Calculated properties

crystal & symmetry & method & remark & result \\
\hline
HfGa$_2$ intermetallic & I4$_1$/amd & HSE06 + spin-orbit coupling & - & intrinsic carrier density at 300 K 3.4e+21 cm⁻³; intrinsic carrier density at 600 K 3.4e+21 cm⁻³; intrinsic carrier density at 900 K 3.4e+21 cm⁻³ \\
Ba$_2$YGeS$_5$ & Cmc2$_1$ & r2SCAN + spin-orbit coupling & The undoped crystal's own electrons and holes change the coefficient by 10 μV/K or more up to 10²¹ per cm³ at 300 K, up to 10²¹ at 600 K and up to 10²¹ at 900 K, and the second set's often at heavier doping and lower temperature too. Those values, of which some even have their sign reversed, hang on the overlap, and on giving electrons and holes the same relaxation time. r2SCAN can close a real gap. HSE06 gives these bands no gap & intrinsic carrier density at 300 K 2.1e+21 cm⁻³; intrinsic carrier density at 600 K 2.1e+21 cm⁻³; intrinsic carrier density at 900 K 2.1e+21 cm⁻³ \\
PbS3 & P21/m & r2SCAN + spin-orbit coupling & The undoped crystal's own electrons and holes change the coefficient by 10 μV/K or more up to 10¹⁸ per cm³ at 600 K and up to 10¹⁹ at 900 K, and the second set's often at heavier doping and lower temperature too. Those values hang on the gap, and on giving electrons and holes the same relaxation time. r2SCAN usually makes a gap too narrow. HSE06 gives these bands a gap of 0.60 eV & intrinsic carrier density at 300 K 6e+15 cm⁻³; intrinsic carrier density at 600 K 7.4e+17 cm⁻³; intrinsic carrier density at 900 K 5.5e+18 cm⁻³ \\
Ba5Ti2N6 & P-1 & r2SCAN + spin-orbit coupling & - & intrinsic carrier density at 900 K 5e+15 cm⁻³ \\